Ba2DyNpO6 (C2/m) was studied in hybrid DFT (HSE06) (remark: 4f levels left out), where its computed band gap equals 3.1 eV.